DFT results

Crystal	Symmetry	Functional	Result
intermetallic ThIr2Zn2	P4/mmm	r²SCAN	total DOS at the Fermi energy calculated with SOC 0.38 per eV per atom
La3CoSn	P-1	r²SCAN	total DOS at the Fermi energy calculated with SOC 0.69 per eV per atom
SrRhIr2Ga4	R-3m	r²SCAN	total DOS at the Fermi energy calculated with SOC 0.42 per eV per atom
hafnium nickel antimonide HfNi5Sb	P4/mmm	r²SCAN	total DOS at the Fermi energy calculated with SOC 0.49 per eV per atom
intermetallic LaAuPb	P63/mmc	r²SCAN	total DOS at the Fermi energy calculated with SOC 0.18 per eV per atom
intermetallic AuBe12	I4/mmm	r²SCAN	total DOS at the Fermi energy calculated with SOC 0.23 per eV per atom
Hf2AsPS2	Imm2	r²SCAN	total DOS at the Fermi energy calculated with SOC 0.14 per eV per atom
indium tin selenide In3SnSe4	I4/mmm	r2SCAN+rVV10	total DOS at the Fermi energy calculated with SOC 0.42 per eV per atom
Ca3AuSb2	Pnma	r2SCAN+rVV10	total DOS at the Fermi energy calculated with SOC 0.30 per eV per atom
intermetallic Nb2Au	P4/nmm	r²SCAN	total DOS at the Fermi energy calculated with SOC 0.78 per eV per atom
Ca3Ni8Au	R3m	r²SCAN	total DOS at the Fermi energy calculated with SOC 0.73 per eV per atom
tantalum nickel germanide TaNiGe	Pnma	r²SCAN	total DOS at the Fermi energy calculated with SOC 0.46 per eV per atom
ScTaFeCo	P4mm	r²SCAN	total DOS at the Fermi energy calculated with SOC 0.53 per eV per atom; spin-orbit-corrected cohesive energy E_coh 5.35 eV atom⁻¹
Au2SbF8	C2/m	r2SCAN+rVV10	total DOS at the Fermi energy calculated with SOC 0.06 per eV per atom
intermetallic ThPb3	Pm-3m	r²SCAN	total DOS at the Fermi energy calculated with SOC 0.95 per eV per atom
La2Pt3AgGe4	P-4m2	r²SCAN	total DOS at the Fermi energy calculated with SOC 0.45 per eV per atom
ordered Sn0.25Ge0.75Te	Pmmm	r2SCAN+rVV10	total DOS at the Fermi energy calculated with SOC 0.01 per eV per atom
intermetallic BaNiSn	C2/m	r2SCAN+rVV10	total DOS at the Fermi energy calculated with SOC 0.96 per eV per atom
HfMnRhIr	F-43m	r²SCAN	total DOS at the Fermi energy calculated with SOC 0.25 per eV per atom; spin-orbit-corrected cohesive energy E_coh 6.05 eV atom⁻¹
intermetallic MgWNi6	P4/mmm	r²SCAN	total DOS at the Fermi energy calculated with SOC 0.20 per eV per atom; spin-orbit-corrected cohesive energy E_coh 4.68 eV atom⁻¹
bismuth palladium oxide BiPd3O6	Cmmm	r²SCAN	total DOS at the Fermi energy calculated with SOC 0.24 per eV per atom
Sc4Pd3Pt	R-3m	r²SCAN	total DOS at the Fermi energy calculated with SOC 0.61 per eV per atom
intermetallic Ag8Au2Ga	C2/m	r²SCAN	total DOS at the Fermi energy calculated with SOC 0.28 per eV per atom
intermetallic Mg4IrCu	I422	r²SCAN	total DOS at the Fermi energy calculated with SOC 0.19 per eV per atom; spin-orbit-corrected cohesive energy E_coh 3.13 eV atom⁻¹
platinum rhodium germanide Pt2RhGe	P4/mmm	r²SCAN	total DOS at the Fermi energy calculated with SOC 0.59 per eV per atom
yttrium gold silicide Y2Au3Si2	C2/m	r²SCAN	total DOS at the Fermi energy calculated with SOC 0.29 per eV per atom
intermetallic Ta4Cr3Mn	P4/mmm	r²SCAN	total DOS at the Fermi energy calculated with SOC 0.65 per eV per atom; spin-orbit-corrected cohesive energy E_coh 5.45 eV atom⁻¹
hafnium vanadium antimonide Hf10VSb5	I422	r²SCAN	total DOS at the Fermi energy calculated with SOC 0.67 per eV per atom
intermetallic ZrCrPt6	P4/mmm	r²SCAN	total DOS at the Fermi energy calculated with SOC 0.90 per eV per atom; spin-orbit-corrected cohesive energy E_coh 5.69 eV atom⁻¹
intermetallic Au7Zn	Fm-3m	r²SCAN	total DOS at the Fermi energy calculated with SOC 0.32 per eV per atom
intermetallic CoNi3Pt12	P4/mmm	r²SCAN	total DOS at the Fermi energy calculated with SOC 1.24 per eV per atom; spin-orbit-corrected cohesive energy E_coh 5.09 eV atom⁻¹
lithium tantalum hydride LiTa2H6	C2/m	r²SCAN	total DOS at the Fermi energy calculated with SOC 0.26 per eV per atom; spin-orbit-corrected cohesive energy E_coh 3.64 eV atom⁻¹